DFT results

crystal, space group, theory, result
ErFe5Al7, No. 44, r2SCAN, volume of the unit cell 374.1 Å³; number of atoms in the cell 26
HgCdSSe, P63mc, BEEF-vdW, unit cell volume (8 atoms) 233.9 Å³
LaYSe4, No. 12, r2SCAN, cell volume V 685.9 Å³; number of atoms in the cell 24
YAg2In, No. 139, r2SCAN, volume of the conventional unit cell (8 atoms) 168.0 Å³
C14H8I2, No. 15, r²SCAN+rVV10, cell volume (Z = 4) 1143 Å³; volume per atom 11.91 Å³
Zr8Ni2AlGa, No. 89, HSE06, unit cell volume 233.9 Å³; number of formula units Z 1
MgGa2, No. 63, r2SCAN, cell volume V 218.3 Å³; number of formula units Z 4
CdIn2GeN4, No. 31, r2SCAN, cell volume (Z = 2) 229.4 Å³
Y2H2SOSe2, No. 6, r2SCAN, unit cell volume (Z = 1) 151.2 Å³
BF3, No. 19, r²SCAN+D4, unit cell volume (16 atoms) 200.8 Å³; volume per atom 12.55 Å³
Mg4SnN4, No. 215, PBEsol, conventional cell volume 117.7 Å³; number of atoms in the cell 9
CuAgSe3, No. 5, PBEsol, unit cell volume 417.0 Å³; number of atoms in the cell 20